{"formula": "RaPbI4", "sg": "C2/m", "xc": "r²SCAN+rVV10", "unit cell volume (Z = 2) [Å³]": 581.0}